formula	symmetry	method	remark	net magnetic moment [μB per formula unit]
Ta2Nb2BiSe	Pmma	DFT (r2SCAN)	-	0.00
IrCo2Ga3	P4/mmm	DFT (r2SCAN)	other calculations of this phase find no net moment	1.21
Mo2Ta2S5Te3	P3m1, trigonal	PBEsol+SOC	doubtful	0.08
PtNi6Zn2	C2/m	DFT (PBEsol)	another spin order may be lower	2.01